{"compound": "MgNiFeSnSe4", "space_group": "P21/m", "method": "r²SCAN+rVV10", "cell volume V (32 atoms) [Å³]": 708.2, "volume per atom [Å³]": 22.13}